DFT results

- lithium strontium silver arsenide LiSr₂AgAs₂ [#187]: BEEF-vdW cell volume 151.7 Å³, number of atoms in the cell 6, volume per atom 25.28 Å³
- Bi₂GeO₅ [#36]: r²SCAN cell volume (Z = 4) 468.8 Å³
- titanium silver boride TiAgB [#63]: GGA-PBEsol cell volume 147.5 Å³, number of atoms in the cell 12
- intermetallic NaSrZnBi [#44]: r2SCAN+D4 cell volume (8 atoms) 235.0 Å³
- AlBAs2 [R3m]: GGA-PBE cell volume (hexagonal axes, 12 atoms) 224.4 Å³
- PbSTe [#186]: r2SCAN+rVV10 cell volume (6 atoms) 164.2 Å³
- potassium cobalt oxide KCoO₂ [#194]: AM05 cell volume (8 atoms) 87.10 Å³
- AuCuIn2Sn4 [P2/m]: GGA-PBEsol cell volume 194.2 Å³, number of formula units Z 1
- potassium silver magnesium bromide K₂Ag₂Mg₃Br₁₀ [#12]: r2SCAN+rVV10 cell volume (Z = 2) 900.3 Å³
- GeO₃Zn [#38]: WC cell volume (Z = 2) 144.1 Å³, volume per atom 14.41 Å³
- potassium chromium sulfide KCr₂₀S₃₂ [#12]: r²SCAN cell volume 2188 Å³, number of formula units Z 2, volume per atom 20.64 Å³
- nickel manganese sulfide Ni₄MnS₄ [#111]: r2SCAN+rVV10 cell volume (9 atoms) 142.7 Å³